DFT results

According to r2SCAN meta-GGA, K4Ga4Ge12Si7 (space group P-43n) (temperature: 300) has a lattice thermal conductivity along c at 300 K by the Boltzmann equation in r2SCAN of 5.59 W/(m K).

According to r2SCAN meta-GGA, Ta$_{2}$Pb$_{2}$O$_{7}$ (space group Cmc2$_{1}$, No. 36) (temperature: 300) has a lattice thermal conductivity along c at 300 K by the Boltzmann equation in r2SCAN of 1.40 W/(m K).

At the r2SCAN+rVV10 level, SnGeO4 (space group Cmmm) (temperature: 300) shows a lattice thermal conductivity along c at 300 K by the Boltzmann equation in r2SCAN of 39.33 W/(m K).

According to r2SCAN meta-GGA, ScAsO4 (space group Cmmm) (temperature: 300) has a lattice thermal conductivity along c at 300 K by the Boltzmann equation in r2SCAN of 31.61 W/(m K).

At the r2SCAN meta-GGA level, ordered MgSe$_{0.5}$S$_{0.5}$ (space group Pna2$_{1}$, No. 33) (temperature: 300) shows a lattice thermal conductivity along c at 300 K by the Boltzmann equation in r2SCAN of 12.47 W/(m K).

According to r2SCAN+rVV10, GaHg$_{2}$MgCuTe$_{5}$ (space group C222$_{1}$, No. 20) (temperature: 300) has a lattice thermal conductivity along c at 300 K by the Boltzmann equation in r2SCAN of 0.74 W/(m K).

According to r2SCAN meta-GGA, AlGaAsP (space group R3m, No. 160) (temperature: 300) has a lattice thermal conductivity along c at 300 K by the Boltzmann equation in r2SCAN of 38.83 W/(m K).

At the r2SCAN+rVV10 level, Sn2SeS (space group Pmn21) (temperature: 300) shows a lattice thermal conductivity along c at 300 K by the Boltzmann equation in r2SCAN of 1.47 W/(m K).

At the r2SCAN meta-GGA level, TiGe$_{7}$O$_{16}$ (space group Cmmm, No. 65) (temperature: 300) shows a lattice thermal conductivity along c at 300 K by the Boltzmann equation in r2SCAN of 30.19 W/(m K).

At the r2SCAN meta-GGA level, MgGeTeO$_{6}$ (space group P312, No. 149) (temperature: 300) shows a lattice thermal conductivity along c at 300 K by the Boltzmann equation in r2SCAN of 7.06 W/(m K).